DFT results

We ran r2SCAN+rVV10 on Br1 Gd1 I1 in Pm and found that its volume of the conventional unit cell is 204.9 Å³, its number of formula units Z is 2 and its volume per atom is 34.15 Å³.

When AgGa2AsTe2 in I-4m2 is calculated with DFT (LDA), the unit cell volume (12 atoms) is 318.2 Å³.